r2SCAN predicts that Co2Pd3O9 (space group P-1) has a volume of the unit cell (Z = 4) of 558.3 Å³.

r2SCAN+U gives CoPdTeO6 (space group P-31c) a volume of the unit cell (Z = 2) of 200.3 Å³.

PBE predicts that C2CoY (space group Cc, no. 9) has a volume of the unit cell of 193.6 Å³ and a number of atoms in the cell of 16.

rev-vdW-DF2 gives AcSbTe (space group P4/nmm) a volume of the unit cell (6 atoms) of 201.5 Å³.

HSE06 gives stannite Cu2GeS4Zn (space group I-42m, no. 121) a volume of the unit cell of 302.3 Å³ and a number of formula units Z of 2.

PBE+D3 gives GaLiS2 (space group R3m, no. 160) a volume of the unit cell (hexagonal axes) of 236.8 Å³ and a number of atoms in the cell of 12.

r2SCAN predicts that Rb2NaAlP2 (space group Ibam) has a volume of the unit cell (24 atoms) of 647.8 Å³ and a volume per atom of 26.99 Å³.

r2SCAN predicts that RbK4CuSb2 (space group R-3m) has a volume of the unit cell (hexagonal axes) of 874.0 Å³, a number of formula units Z of 3 and a volume per atom of 36.42 Å³.

PET-OMAD-S (machine-learned potential) predicts that rock-salt CsF (space group Fm-3m, no. 225) has a volume of the unit cell (8 atoms) of 210.2 Å³.

RPBE gives GaSb (space group I-4m2, no. 119) a volume of the unit cell of 102.0 Å³, a number of atoms in the cell of 4 and a volume per atom of 25.51 Å³.

r2SCAN predicts that AlBGa3P5 (space group R3m, no. 160) has a volume of the unit cell (hexagonal axes, 30 atoms) of 559.3 Å³.

BEEF-vdW gives Ca2O3Zn (space group Immm, no. 71) a volume of the unit cell (12 atoms) of 162.6 Å³ and a volume per atom of 13.55 Å³.

r2SCAN gives LuO6TaZr (space group P42nm, no. 102) a volume of the unit cell of 229.9 Å³ and a number of formula units Z of 2.

HSEsol gives CuAu-type NiPt a volume of the unit cell (2 atoms) of 26.26 Å³.

r2SCAN predicts that IrNV3 (space group Cmcm, no. 63) has a volume of the unit cell of 237.4 Å³, a number of atoms in the cell of 20 and a volume per atom of 11.87 Å³.

rev-vdW-DF2 gives PtSe4W (space group Pmn21, no. 31) a volume of the unit cell (12 atoms) of 255.7 Å³ and a volume per atom of 21.31 Å³.

PET-OMAD-S (machine-learned potential) predicts that Br3Cl3Cs2Li4 (space group I222, no. 23) has a volume of the unit cell (24 atoms) of 640.8 Å³.

r2SCAN0 predicts that Ba3O5Si (space group I4/mcm, no. 140) has a volume of the unit cell of 592.9 Å³ and a number of formula units Z of 4.

MS1 gives O3SiZn ilmenite a volume of the unit cell (hexagonal axes, Z = 6) of 273.8 Å³.

r2SCAN gives BiCuSeTe (space group R-3m, no. 166) a volume of the unit cell (hexagonal axes, Z = 6) of 662.1 Å³.

PBEsol predicts that Rb2YGaBr6 (space group R-3) has a volume of the unit cell (hexagonal axes) of 1070 Å³ and a number of atoms in the cell of 30.

PBEsol predicts that SeTe2Zn3 (space group I-4m2, no. 119) has a volume of the unit cell of 312.5 Å³ and a number of atoms in the cell of 12.

r2SCAN+D3(BJ) gives Se5Ta3Te (space group Cm, no. 8) a volume of the unit cell of 411.2 Å³ and a number of formula units Z of 2.

PET-OMAD-S (machine-learned potential) predicts that CuLuSn (space group P63mc, no. 186) has a volume of the unit cell of 120.3 Å³ and a number of atoms in the cell of 6.

r2SCAN predicts that Rb3La2PuO6 (space group C2/m) has a volume of the unit cell of 463.7 Å³ and a number of formula units Z of 2.

PET-MAD-S 1.6 (machine-learned potential) predicts that AlMg2NaSe4 (space group I-42m, no. 121) has a volume of the unit cell of 422.9 Å³ and a number of atoms in the cell of 16.

SevenNet-l3i5+D3(BJ) (machine-learned potential) gives Br3CsNi (space group P63/mmc, no. 194) a volume of the unit cell of 300.6 Å³ and a number of atoms in the cell of 10.

PBEsol predicts that CuPb4S2Te3 (space group I4mm, no. 107) has a volume of the unit cell (20 atoms) of 570.4 Å³ and a volume per atom of 28.52 Å³.

r2SCAN+U predicts that AcCe3F8Te2 (space group Pmc21, no. 26) has a volume of the unit cell (Z = 2) of 511.0 Å³ and a volume per atom of 18.25 Å³.

AM05 predicts that rutile-type O2W has a volume of the unit cell of 65.55 Å³ and a number of atoms in the cell of 6.

r2SCAN predicts that gamma-CuI (space group F-43m) has a volume of the unit cell (8 atoms) of 218.2 Å³.

HSE06 predicts that SbAlO3 (space group R3m) has a volume of the unit cell (hexagonal axes, Z = 3) of 170.3 Å³.